DFT results

Crystal, Space group, Case, Method, Result, expt.
Ti₃Zn, Pmmn, -, r²SCAN, average Bader volume per Ti atom 14.7 Å^3; average Bader volume per Zn atom 20.8 Å^3, -
La4Bi2Te, I-42d, -, r2SCAN+rVV10, (ρλ)_max (worst transport axis) 36.0 ×10⁻¹⁶ Ω m², -
Cd₂SnP₂Se, I4̄m2, -, HSE, "calculated smallest direct band-gap energy E_g,dir 0.82 eV", -
GaB₂N₂P, I4̄m2, -1.2% isotropic strain within the (001) plane, PET-OMat-S (machine-learned potential), "frequency of the lowest Γ-point optical mode (negative values denote imaginary frequencies) 214.2 cm^-1; isotropic average of the lattice thermal conductivity tensor at room temperature 46.69 W/(m K); lattice thermal conductivity perpendicular to the c axis at room temperature 54.60 W/(m K); c-axis lattice thermal conductivity at room temperature 30.88 W/(m K); κ_l,avg (300 K, no isotope scattering) 49.21 W/(m K)", -
LaCo2Si, Cmcm, -, r²SCAN, mean atomic volume 17.1 Å³ per atom, -
KLiPbCl₄, P2₁/m, -, r2SCAN shifted to the HSE06 gap+SOC, n_b(589 nm) 1.87; refractive index at 589 nm in a direction 30° from the a axis 1.93; principal refractive index at 589 nm (axis inclined 12° to c) 1.96, -
barium orthogermanate, P2₁/c, -, r²SCAN, elastic shear modulus 33.6 GPa; E 86.8 GPa; ν 0.29; ρ 5.72 g cm⁻³; bulk modulus (K) 68.1 GPa; universal anisotropy index A^U 0.42, "Ba2GeO4 (orthorhombic, Pnma): density 5.71 g/cm³"
Ba4FeTi2O10, Cmce, -, HSE, largest unsigned sphere-projected magnetic moment among iron sites 1.83 μB, -